First-principles data

According to r2SCAN with spin–orbit coupling, monoclinic La2N2S [C2/c] (remark: The undoped crystal's own electrons and holes change the coefficient by 10 μV/K or more up to 10¹⁹ per cm³ at 900 K, and the second set's often at heavier doping and lower temperature too. Those values hang on the gap, and on giving electrons and holes the same relaxation time. r2SCAN usually makes a gap too narrow. HSE06 gives these bands a gap of 1.26 eV) has a S_undoped(600 K) with DOS scattering of -395 μV K⁻¹ and a S_undoped(900 K) with DOS scattering of -88 μV K⁻¹.
According to HSE06 with spin–orbit coupling, BiInSe2 [C2/m] has a S_undoped(300 K) with DOS scattering of -16 μV K⁻¹, a S_undoped(600 K) with DOS scattering of -28 μV K⁻¹ and a S_undoped(900 K) with DOS scattering of -27 μV K⁻¹.
According to HSE06 with spin–orbit coupling, monoclinic BiSbTe3 [P2_1/m] has a S_undoped(300 K) with DOS scattering of -364 μV K⁻¹, a S_undoped(600 K) with DOS scattering of -253 μV K⁻¹ and a S_undoped(900 K) with DOS scattering of -178 μV K⁻¹.
According to r2SCAN with spin–orbit coupling, rhombohedral LaMg3Sb3 [R-3] (remark: The undoped crystal's own electrons and holes change the coefficient by 10 μV/K or more up to 10¹⁸ per cm³ at 900 K, and the second set's often at heavier doping and lower temperature too. Those values hang on the gap, and on giving electrons and holes the same relaxation time. r2SCAN usually makes a gap too narrow. HSE06 gives these bands a gap of 0.97 eV) has a S_undoped(600 K) with DOS scattering of 696 μV K⁻¹ and a S_undoped(900 K) with DOS scattering of 446 μV K⁻¹.
According to r2SCAN with spin–orbit coupling, BiInSeS2 [P21/m] (remark: The undoped crystal's own electrons and holes change the coefficient by 10 μV/K or more up to 10¹⁸ per cm³ at 900 K, and the second set's often at heavier doping and lower temperature too. Those values hang on the gap, and on giving electrons and holes the same relaxation time. r2SCAN usually makes a gap too narrow. HSE06 gives these bands a gap of 1.35 eV) has a S_undoped(600 K) with DOS scattering of -861 μV K⁻¹ and a S_undoped(900 K) with DOS scattering of -557 μV K⁻¹.
According to HSE06 with spin–orbit coupling, Bi2SeS2 [Immm] has a S_undoped(300 K) with DOS scattering of -29 μV K⁻¹, a S_undoped(600 K) with DOS scattering of -91 μV K⁻¹ and a S_undoped(900 K) with DOS scattering of -120 μV K⁻¹.
According to HSE06 with spin–orbit coupling, AgGa3As2Se2 [P-4m2] has a S_undoped(600 K) with DOS scattering of -734 μV K⁻¹ and a S_undoped(900 K) with DOS scattering of -478 μV K⁻¹.
At the HSE06 with spin–orbit coupling level, Pu2C3-type yttrium sesquicarbide shows a S_undoped(300 K) with DOS scattering of -24 μV K⁻¹, a S_undoped(600 K) with DOS scattering of -52 μV K⁻¹ and a S_undoped(900 K) with DOS scattering of -57 μV K⁻¹.
At the HSE06 with spin–orbit coupling level, Sr4BiNTe [I4mm] shows a S_undoped(600 K) with DOS scattering of -319 μV K⁻¹ and a S_undoped(900 K) with DOS scattering of -264 μV K⁻¹.
According to r2SCAN with spin–orbit coupling, Sr2Sb2O2Te3 [C2/m] (remark: The undoped crystal's own electrons and holes change the coefficient by 10 μV/K or more up to 10¹⁹ per cm³ at 600 K and up to 10¹⁹ at 900 K, and the second set's often at heavier doping and lower temperature too. Those values hang on the gap, and on giving electrons and holes the same relaxation time. r2SCAN usually makes a gap too narrow. HSE06 gives these bands a gap of 0.53 eV) has a S_undoped(300 K) with DOS scattering of 506 μV K⁻¹, a S_undoped(600 K) with DOS scattering of 252 μV K⁻¹ and a S_undoped(900 K) with DOS scattering of 172 μV K⁻¹.
According to HSE06 with spin–orbit coupling, tetragonal CuNaTe [P4/nmm] has a S_undoped(900 K) with DOS scattering of -824 μV K⁻¹.
At the r2SCAN with spin–orbit coupling level, rhombohedral Bi2Se4Sn [R-3m] (remark: The undoped crystal's own electrons and holes change the coefficient by 10 μV/K or more up to 10¹⁹ per cm³ at 300 K, up to 10²⁰ at 600 K and up to 10²⁰ at 900 K, and the second set's often at heavier doping and lower temperature too. Those values hang on the gap, and on giving electrons and holes the same relaxation time. r2SCAN usually makes a gap too narrow. HSE06 gives these bands a gap of 0.20 eV) shows a S_undoped(300 K) with DOS scattering of -158 μV K⁻¹, a S_undoped(600 K) with DOS scattering of -82 μV K⁻¹ and a S_undoped(900 K) with DOS scattering of -56 μV K⁻¹.